crystal, symmetry, system, theory, result
FeCo4Pt, P6/mmm, "(10-10) surface, 3.5 Å film", PBEsol+SOC, density of states within about 0.2 eV of the Fermi energy 1.118 states/eV per atom; largest atomic spin magnetic moment 2.728 μ_B; largest absolute orbital contribution to an atom's magnetic moment 0.088 μ_B
LiHfON, I41md, "temperature: 300, grain: 20, mass of: Li, mass: 1.0", "Boltzmann equation in r²SCAN, with Li's mass set to 1", "average lattice thermal conductivity at 300 K for a grain size of 20 nm (BTE, r2SCAN, atomic mass of one element modified) 3.35 W m⁻¹ K⁻¹"